DFT results

crystal & space group & method & result \\
\hline
Hf3Pt & Cmcm & PBE & cell volume V 333.9 Å³; number of formula units Z 4 \\
LaScAuSi2 & I-4m2 & r²SCAN & conventional cell volume 206.9 Å³; number of formula units Z 2; volume per atom 20.69 Å³ \\
CoAgBi$_4$ & #14 & PBE & cell volume (12 atoms) 316.9 Å³ \\
KBeVO$_4$ & #82 & r²SCAN & unit-cell volume 209.4 Å³; number of formula units Z 2 \\
H8As2ClF & F-43m & WC & volume of the conventional unit cell (48 atoms) 528.1 Å³ \\
HfTaGe & #129 & PET-OMat-S (machine-learned potential) & volume of the unit cell (6 atoms) 110.7 Å³ \\
ZnGaF$_5$ & #71 & r²SCAN & volume of the conventional unit cell (14 atoms) 173.7 Å³ \\
Li$_5$Cu$_{10}$Al$_2$Si$_3$ & #12 & r²SCAN & cell volume V 476.0 Å³; number of atoms in the cell 40 \\
BiCuOSe & #129 & r2SCANh & unit cell volume 137.7 Å³; number of formula units Z 2 \\
Sr$_4$Mg$_3$ & #139 & r²SCAN & cell volume V (14 atoms) 561.3 Å³ \\
ZnSr₂GeSi₂ & P6₃/mmc & r²SCAN & unit cell volume 285.5 Å³; number of formula units Z 2; volume per atom 23.79 Å³ \\
NaFeO$_3$ & #148 & r2SCANh & cell volume (hexagonal axes) 324.5 Å³; number of formula units Z 6 \\